First-principles data

## MgNi4O8 [R-3m], gap: HSE06, wavelength: 589, thickness: 200
r2SCAN+U with independent particles and HSE06's gap results
optical absorption coefficient α at 589 nm: 0.01 per μm
theoretical maximum solar cell efficiency for a film 200 nm thick: 7.3 %
high-frequency dielectric constant ε∞ in the independent-particle approximation: 6.59